{"compound": "ThSi", "space_group": "Pnma", "method": "optB86b-vdW", "unit cell volume (Z = 4) [Å³]": 192.5}
{"compound": "intermetallic PtNi3", "space_group": "I4/mmm, #139", "method": "hybrid DFT (HSE06)", "unit cell volume (16 atoms) [Å³]": 199.1, "volume per atom [Å³]": 12.44}
{"compound": "In3Al4P3As4", "space_group": "R3m, #160", "method": "PET-OMAD-S+D3(BJ) (machine-learned potential)", "unit cell volume (hexagonal axes) [Å³]": 977.7, "number of atoms in the cell": 42}
{"compound": "CdI2-type VBr2", "method": "rVV10", "remark": "not the ground state", "unit cell volume (3 atoms) [Å³]": 77.29, "volume per atom [Å³]": 25.76}
{"compound": "CdGeNSb", "space_group": "P3m1", "method": "DFT (PBE)", "unit cell volume (4 atoms) [Å³]": 91.66}
{"compound": "AsS2", "space_group": "C2/m", "method": "rev-vdW-DF2", "unit cell volume [Å³]": 274.0, "number of formula units Z": 4, "volume per atom [Å³]": 22.84}
{"compound": "hexagonal ReB2", "space_group": "P63/mmc, #194", "method": "DFT (PBE)", "unit cell volume (6 atoms) [Å³]": 54.96, "volume per atom [Å³]": 9.160}
{"compound": "thorium ruthenium indium hydride ThRuInH2", "space_group": "P63/mmc, #194", "method": "DFT (PBEsol)", "unit cell volume (Z = 2) [Å³]": 145.6}
{"compound": "copper zinc oxide CuZn3O4", "space_group": "P3m1, #156", "method": "MACE-MPA-0 (machine-learned potential)", "unit cell volume [Å³]": 98.18, "number of formula units Z": 1}
{"compound": "NiCN2", "space_group": "R-3m, #166", "method": "hybrid DFT (HSE06)", "unit cell volume (hexagonal axes, 12 atoms) [Å³]": 120.7}
{"compound": "TaWS3Se", "space_group": "P3m1, #156", "method": "rVV10", "unit cell volume [Å³]": 120.2, "number of formula units Z": 1, "volume per atom [Å³]": 20.03}
{"compound": "C49-TiSi2", "method": "DFT (PBEsol)", "unit cell volume [Å³]": 166.9, "number of atoms in the cell": 12}
{"compound": "zinc arsenide Zn3As2", "space_group": "Pn-3m, #224", "method": "PET-MAD-S 1.6 (machine-learned potential)", "unit cell volume (Z = 2) [Å³]": 200.5}
{"compound": "HgPt2I6", "space_group": "P21/c", "method": "r²SCAN+rVV10", "unit cell volume [Å³]": 664.7, "number of atoms in the cell": 18}
{"compound": "tungsten molybdenum oxide WMo2O7", "space_group": "P21, #4", "method": "r²SCAN+rVV10", "unit cell volume [Å³]": 915.2, "number of atoms in the cell": 80}
{"compound": "GeS", "space_group": "R3m", "method": "rev-vdW-DF2", "unit cell volume (hexagonal axes) [Å³]": 122.7, "number of atoms in the cell": 6}
{"compound": "Na3LiAu4Br8", "space_group": "R-3m", "method": "DFT (PBEsol)", "unit cell volume (hexagonal axes) [Å³]": 1510, "number of atoms in the cell": 48}
{"compound": "Sc6WSb2", "space_group": "P-62m", "method": "MACE-MPA-0 (machine-learned potential)", "unit cell volume [Å³]": 205.2, "number of atoms in the cell": 9}
{"compound": "Ti5C2N3", "space_group": "R-3m, #166", "method": "DFT (PBEsol)", "unit cell volume (hexagonal axes, 30 atoms) [Å³]": 285.9}
{"compound": "Na4Be4AsP3", "space_group": "I4mm, #107", "method": "r²SCAN-L", "unit cell volume [Å³]": 381.2, "number of formula units Z": 2}
{"compound": "titanium tantalum phosphide Ti2Ta3P3", "space_group": "P63/mcm, #193", "method": "DFT (r2SCAN)", "unit cell volume [Å³]": 232.8, "number of formula units Z": 2, "volume per atom [Å³]": 14.55}
{"compound": "intermetallic Mn5Al", "space_group": "P2/m, #10", "method": "DFT (r2SCAN)", "unit cell volume (6 atoms) [Å³]": 85.44}
{"compound": "chromium fluoride CrF3", "space_group": "R-3c, #167", "method": "optB86b-vdW", "unit cell volume (hexagonal axes) [Å³]": 277.0, "number of formula units Z": 6}
{"compound": "intermetallic Mo2CuNiAl8", "space_group": "P4/mmm, #123", "method": "SevenNet-l3i5 (machine-learned potential)", "unit cell volume [Å³]": 210.1, "number of formula units Z": 1}
{"compound": "intermetallic Ti2PtAu", "space_group": "Cmmm, #65", "method": "DFT (PBEsol)", "unit cell volume [Å³]": 123.9, "number of atoms in the cell": 8, "volume per atom [Å³]": 15.49}
{"compound": "cesium chromium iodide Cs3Cr2I9", "space_group": "R3m, #160", "method": "DFT (PBE)", "unit cell volume (hexagonal axes, Z = 3) [Å³]": 1875, "volume per atom [Å³]": 44.65}
{"compound": "cadmium titanium nitride CdTiN2", "space_group": "Pna21, #33", "method": "PET-OMat-S (machine-learned potential)", "unit cell volume (Z = 4) [Å³]": 228.4}
{"compound": "CsAsI4", "space_group": "Cmmm, #65", "method": "DFT (r2SCAN)", "unit cell volume (12 atoms) [Å³]": 604.3}
{"compound": "Li7CuTe2O10", "space_group": "P-1, #2", "method": "DFT (r2SCAN)", "unit cell volume [Å³]": 194.6, "number of atoms in the cell": 20}
{"compound": "Sr2MnO3", "space_group": "Immm", "method": "rigid-ion Morse (force field)", "remark": "doubtful: it relaxed to a cell whose proportions differ from the given one's by over 8%", "unit cell volume [Å³]": 187.4, "number of atoms in the cell": 12, "volume per atom [Å³]": 15.62}
{"compound": "SrS2", "space_group": "I4/mcm", "method": "DFT-LDA", "unit cell volume [Å³]": 268.3, "number of formula units Z": 4}
{"compound": "ordered Al0.25Ga0.75P", "space_group": "P3m1, #156", "method": "mBEEF", "unit cell volume [Å³]": 163.4, "number of atoms in the cell": 8}